Calculated properties

Formula, Space group, Functional, Remark, Result, expt.
Al3Zn3Ag5, P3m1, r2SCAN, -, volumetric mass density 7.49 g/cc; crystal binding energy relative to isolated atoms 2.70 eV per atom; density of states at the Fermi level 0.192 per eV per atom, -
SnZr5Te2, I4/mcm, r2SCAN+rVV10, -, volumetric mass density 7.84 g/cc; energy above the convex hull of competing phases 68 meV atom⁻¹; crystal binding energy relative to isolated atoms 5.48 eV per atom; density of states at the Fermi level 0.91 per eV per atom, -
CuOsO3, R-3, PBEsol, -, volumetric mass density 9.720 g/cc; mean nearest-neighbor separation 1.965 Å; lattice parameter a 4.831 Å; cell parameter along the c axis 15.30 Å; average of the 6 shortest interatomic distances from the Os site 1.995 Å, -
Al0.51Y0.3Si0.19O1.59 glass, -, a learned potential, -, specific mass 3.559 g/cc; atomic number density ρ_0 78.006 atoms/nm³; mean cationic coordination number 4.950, -
Ta0.75Zr0.25O2.38 glass, -, r2SCAN+rVV10, a learned potential made the glass, gravimetric density 7.118 g/cc; Young's modulus of elasticity 93.500 GPa; mean cationic coordination number ⟨CN⟩ 5.847; average distance between bonded atoms 2.008 Å; E_form -3.158 eV per atom, -
Sc3Na2RbS6, Cm, HSE06, -, volumetric mass density 2.872 g/cc; mean nearest-neighbor separation 2.675 Å; lattice parameter a 6.554 Å; b lattice parameter 11.35 Å; cell parameter along the c axis 7.457 Å; conventional unit cell angle β 107.0 degrees, -
amorphous Co90B10, -, r2SCAN, a learned potential made the glass; some cells are partly ordered, specific mass 8.67 g/cc, -
Pd3CuO6, Cmmm, r2SCAN, elastically unstable, volumetric mass density 7.27 g/cc, -
AlLaSiS5, Cc, r2SCAN+rVV10, -, volumetric mass density 3.45 g/cc; energy above the convex hull of competing phases 36 meV atom⁻¹; crystal binding energy relative to isolated atoms 4.99 eV per atom, -
IrBaGeO, P4/nmm, r2SCAN+rVV10, -, volumetric mass density 9.22 g/cc; energy above the convex hull of competing phases 5 meV atom⁻¹; crystal binding energy relative to isolated atoms 5.79 eV per atom; density of states at the Fermi level 0.15 per eV per atom, -
amorphous Hf67Zr20Si13 oxide, -, r2SCAN+rVV10, a learned potential made the glass, specific mass 7.75 g/cc, -
SrPt4P6, C2/c, r2SCAN+rVV10, -, volumetric mass density 9.23 g/cc; energy above the convex hull of competing phases -19 meV atom⁻¹; crystal binding energy relative to isolated atoms 5.26 eV per atom, -
ordered AgTe0.5Se1.5, Cc, r2SCAN+rVV10, -, volumetric mass density 7.05 g/cc, -
amorphous Ga14Si9S67Te10, -, a learned potential, -, specific mass 2.773 g/cc; atomic number density ρ_0 35.894 atoms/nm³; average CN 2.522, -
Ni9Li36Ge2O31, C2, r2SCAN+U, -, volumetric mass density 3.35 g/cc; energy above the convex hull of competing phases 43 meV atom⁻¹, -
Lu3AlO6, R-3, r2SCAN, -, volumetric mass density 8.71 g/cc; energy above the convex hull of competing phases 33 meV atom⁻¹; crystal binding energy relative to isolated atoms 7.07 eV per atom, -
RuTiCaO6, P-3, r2SCAN, -, volumetric mass density 4.21 g/cc, -
In0.49Ga0.19Sn0.18Zn0.14O1.52 glass, -, r2SCAN+rVV10, a learned potential made the glass, specific mass 6.41 g/cc, -
Al2Mn2Si, P-3m1, r2SCAN, -, volumetric mass density 4.407 g/cc; mean nearest-neighbor separation 2.453 Å; lattice parameter a 4.041 Å; cell parameter along the c axis 5.112 Å; average of the 11 shortest interatomic distances from the Mn site 2.569 Å, -
InSiS, P-3m1, r2SCAN+rVV10, -, volumetric mass density 3.99 g/cc; energy above the convex hull of competing phases 11 meV atom⁻¹; crystal binding energy relative to isolated atoms 3.97 eV per atom, -
Ca3HgBi2, P-3m1, r2SCAN, -, volumetric mass density 6.70 g/cc; energy above the convex hull of competing phases 21 meV atom⁻¹; crystal binding energy relative to isolated atoms 2.76 eV per atom; density of states at the Fermi level 0.00 per eV per atom, -
GeSi2N4, Pm, r2SCAN, -, volumetric mass density 3.97 g/cc; crystal binding energy relative to isolated atoms 5.49 eV per atom, -
PtRhCr2, Cmmm, r2SCAN, not the ground state; doubtful, volumetric mass density 12.89 g/cc; mean nearest-neighbor separation 2.622 Å; lattice parameter a 5.247 Å; b lattice parameter 7.530 Å; cell parameter along the c axis 2.622 Å; average of the 12 shortest interatomic distances from the Cr site 2.636 Å, -
Mg4NaAs3, R-3m, r2SCAN, -, volumetric mass density 3.09 g/cc; energy above the convex hull of competing phases 24 meV atom⁻¹; crystal binding energy relative to isolated atoms 2.84 eV per atom, -
Al0.56B0.33Si0.11O1.56 glass, -, r2SCAN+rVV10, a learned potential made the glass, gravimetric density 2.641 g/cc; Young's modulus of elasticity 109.030 GPa; mean cationic coordination number ⟨CN⟩ 4.004; average distance between bonded atoms 1.680 Å; E_form -2.938 eV per atom, -
BaMo4O16P2, I-42m, r2SCAN+U, -, volumetric mass density 4.43 g/cc, -
Zn3PdCa2Ge4, P-4m2, r2SCAN, -, volumetric mass density 5.89 g/cc, -
metaboric acid (HBO2), Iba2, r2SCAN+rVV10, -, volumetric mass density 2.69 g/cc; crystal binding energy relative to isolated atoms 5.59 eV per atom, HBO2 (phase not stated): density = 2.49 g/cm³
Al8HgCu3, Pm-3m, r2SCAN, -, volumetric mass density 5.022 g/cc; mean nearest-neighbor separation 2.511 Å; lattice parameter a 5.855 Å; average distance from Hg to its 8 nearest neighbors 2.654 Å; average distance from Cu to its 8 nearest neighbors 2.498 Å, -
AuSbTe3, P-3m1, r2SCAN+rVV10, -, volumetric mass density 8.23 g/cc; energy above the convex hull of competing phases 36 meV atom⁻¹; crystal binding energy relative to isolated atoms 2.89 eV per atom; density of states at the Fermi level 0.28 per eV per atom, -
NbZr2Hf3N6, P3m1, r2SCAN, -, volumetric mass density 10.69 g/cc; mean nearest-neighbor separation 2.249 Å; lattice parameter a 3.127 Å; cell parameter along the c axis 16.43 Å; average of the 6 shortest interatomic distances from the Nb site 2.240 Å, -
AlSiSe, R-3m, r2SCAN+D4, -, volumetric mass density 3.16 g/cc; energy above the convex hull of competing phases -21 meV atom⁻¹, -